Computed values

Compound; Symmetry; Method; C11 [GPa]; C12 [GPa]; C13 [GPa]; C33 [GPa]; C44 [GPa]
hexagonal KHgSb; P6₃/mmc; r2SCAN+rVV10; 80.8; 33.2; 9.5; 22.4; 12.0